Computed values

Compound	Space group	Theory	Result
Mg3N	P63/mmc	GGA-PBEsol	electron-phonon resistivity at 300 K along the direction of highest conductivity 9.92 micro-ohm cm; ratio of the largest to the smallest principal resistivity 3.78; line resistivity at 8 nm linewidth and 300 K (square cross-section) 22.1 micro-ohm cm
YCu2Ge2 (yttrium copper germanide)	I4/mmm	GGA-PBEsol	electron-phonon resistivity at 300 K along the direction of highest conductivity 12.06 micro-ohm cm; ratio of the largest to the smallest principal resistivity 1.04; electron-phonon resistivity at 77 K in the Ziman approximation 2.09 micro-ohm cm; temperature coefficient of the phonon-limited resistivity at 300 K 0.359 % per K; Drude relaxation time at 300 K 16.4 fs; ħω_p (PBEsol) 4.91 eV
BaOs2P2 (barium osmium phosphide)	I4/mmm	r²SCAN	electron-phonon resistivity at 300 K along the direction of highest conductivity 22.88 micro-ohm cm; ratio of the largest to the smallest principal resistivity 2.67; phonon contribution to the resistivity at 77 K (Ziman formula, r2SCAN meta-GGA) 4.95 micro-ohm cm; r2SCAN relative temperature coefficient of the electron-phonon resistivity, d(ln ρ)/dT, at 300 K 0.37 % per K; Drude mean free time of electrons at 300 K from the r2SCAN functional 15.4 fs; unscreened plasma frequency ωp from the r²SCAN functional 3.31 eV
SrPdN (strontium palladium nitride)	P4_2/mmc	GGA-PBEsol	electron-phonon resistivity at 300 K along the direction of highest conductivity 3.70 micro-ohm cm; ratio of the largest to the smallest principal resistivity 47.00; electron-phonon resistivity at 77 K in the Ziman approximation 0.69 micro-ohm cm; temperature coefficient of the phonon-limited resistivity at 300 K 0.42 % per K; Drude relaxation time at 300 K 51.6 fs; ħω_p (PBEsol) 4.15 eV